First-principles data

Formula, Space group, System, Theory, r2SCAN-calculated adhesion work of the interface with (0001) sapphire [J/m2]
TiNiAl, Cmcm, partner: sapphire(0001), DFT-r2SCAN, 2.11